First-principles data

| compound | space group | system | theory | result |
|---|---|---|---|---|
| SrGa2As2O7 | R32 | element: O | r²SCAN, harmonic | upper edge divided by lower edge of the lowest-frequency gap in the r2SCAN phonon spectrum (set to 1 without a gap) 1.61; phonon zero-point energy computed with the r2SCAN functional 64.7 meV atom⁻¹; r2SCAN O-projected mean phonon frequency ⟨ω⟩ 439 cm^-1; mean force constant of O (r2SCAN) 244 N/m |
| TaFe4Co | F-43m | - | DFT-r2SCAN | electric field gradient Vzz at Ta 0.00 ×10²¹ V/m²; electric field gradient Vzz at Fe -5.85 ×10²¹ V/m²; EFG asymmetry (Fe) 0.00; electric field gradient Vzz at Co 0.00 ×10²¹ V/m² |
| YScSi | P4/nmm, no. 129 | - | DFT-HSE06 | formation energy per atom -0.76 eV atom⁻¹ |
| GeB4O7 | Pmn2_1, no. 31 | mobile holes (h⁺) | HSE06+SOC | maximum PF/τ at 300 K with a Seebeck coefficient of at least 100 μV/K in magnitude 7.2 ×10¹⁰ W/(m K² s) |